Computed values

## tetragonal HfMg₄Pd₁₅ (P4/mmm, no. 123)
r2SCAN results
unit cell volume: 306.8 Å³
number of atoms in the cell: 20

## Mg4MnO5 (R-3m)
r²SCAN+U results
unit cell volume (hexagonal axes, Z = 3): 288.9 Å³

## tetragonal INPt₂ (P-4m2, no. 115)
r2SCAN results
volume of the unit cell: 75.44 Å³
number of formula units Z: 1

## LiSbTe2 (C2/m)
PBEsol results
unit cell volume (8 atoms): 219.5 Å³
volume per atom: 27.44 Å³

## Ag2Al2SSe3 (C2)
PBEsol results
volume of the unit cell (16 atoms): 369.4 Å³

## monoclinic Ca₅SSe₃SrTe₂ (Cm, no. 8)
SevenNet-0 (machine-learned potential) results
unit cell volume: 698.9 Å³
number of formula units Z: 2

## gamma-InSe
HSE06 results
unit cell volume (hexagonal axes): 388.7 Å³
number of atoms in the cell: 12

## InGa4P3As2 (R3m)
PBE results
cell volume (hexagonal axes, 30 atoms): 691.9 Å³

## MgAt2 (P42/nmc)
r²SCAN+D4 results
volume of the unit cell (6 atoms): 264.1 Å³
volume per atom: 44.02 Å³

## tetragonal BiO₂Y₂ (I4/mmm, no. 139)
vdW-DF results
volume of the unit cell (Z = 2): 212.5 Å³

## orthorhombic BiNb₂SbZr₂ (Cmcm, no. 63)
r²SCAN+SOC results
conventional cell volume (Z = 4): 522.9 Å³

## antiperovskite BiMg₃N
TM results
unit cell volume: 83.99 Å³
number of atoms in the cell: 5